First-principles data

B1 GaSb; PBE+D3(BJ) (remark: doubtful: it includes the strain energy of another functional's geometry); energy relative to the R-3m phase -129.8 meV atom⁻¹